| compound | space group | case | measured | functional | remark | net spin moment [Bohr magnetons per atom] |
|---|---|---|---|---|---|---|
| Ni4Pt5 | - | (001)-cut slab, about 8 Å thick ({210} on the underlying cubic axes), with Ir for the outermost Ni | - | MVS | - | 0.13 |
| PuY3Rb4Te8 | R-3m | - | - | r²SCAN+rVV10 | - | 0.00 |
| PtWSe4 | P312 | - | - | r²SCAN+rVV10 | - | 0.00 |
| Fe5VP6O24 | P1 | - | - | r²SCAN+U | - | 0.14 |
| eta-Al2NiTi3O | - | - | - | r2SCAN | - | 0.00 |
| Ca12Al14O33 | P1 | - | - | r2SCAN | - | 0.00 |
| PuSe2Cl4 | P-1 | - | - | r²SCAN+rVV10 | - | 0.64 |
| Ga4HgAs4Se | R3m | - | - | r²SCAN+rVV10 | - | 0.00 |
| Ru2Co | P-6m2 | (11-20) surface, 6.6 Å film | - | r2SCAN | - | 1.03 |
| Co4La2AsP3 | Amm2 | - | - | BLYP | - | 0.25 |
| Au4MnHf | P4/mmm | - | - | LDA | - | 0.67 |
| AgCr2S4 | Fd-3m | - | - | r2SCAN | - | 0.73 |
| Fe3SnGe2 | P6/mmm | -1.5% uniaxial strain along [11-20] | - | LDA (VWN) | - | 0.62 |
| CoPrC2 | Cc | - | - | rMS-RPBEl | - | 0.49 |
| In2Pt8Ni3Fe3 | Fmm2 | - | - | OFR2 | - | 0.83 |
| Fe4TaSi | P63mc | - | - | r2SCAN | - | 1.43 |
| Mg3AsN | P63/mmc | - | - | r2SCAN | - | 0.00 |
| Ni10ScCa | Pmmm | - | - | r2SCAN | - | 0.37 |
| CuAu3Mn2 | P4/mmm | - | - | PBEsol+SOC | - | 0.00 |
| SnCu2NaF8 | Cmmm | - | - | r2SCAN | - | 0.08 |
| Pb2TeBr2 | P-3m1 | - | - | HSEsol | - | 0.00 |
| In2PdTi3 | P4/mmm | - | - | r2SCAN | - | 0.00 |
| AuZn2SbO6 | Cccm | - | - | r²SCAN+rVV10 | - | 0.00 |
| orthoferrite FeSmO3 | - | - | saturation moment per atom = 0.0082 μB (orthoferrite, in a saturating field, weak ferromagnetic moment of canted antiferromagnet) | vdW-DF2 | in its own antiferromagnetic order; 4f moments left out | 0.00 |
| VS (11-20) surface | P-6m2 | 9.3 Å film | - | r2SCAN | doubtful | 0.28 |
| Co2BaP2 | P3221 | - | - | r2SCAN | - | 0.00 |
| rock salt BaTe | Fm-3m | - | - | r²SCAN+rVV10 | - | 0.00 |
| RbBC8 | P-62m | - | - | r²SCAN+rVV10 | - | 0.00 |
| pyrite-type RhSe2 | Pa-3 | - | - | LAK | - | 0.00 |
| chalcopyrite BeGeP2 | - | - | - | HSE06+D3 | - | 0.00 |
| Pb2CoFe4 | R-3m | - | - | r2SCAN | - | 1.66 |
| K2MoF6 | P-3m1 | - | - | r²SCAN+U | - | 0.22 |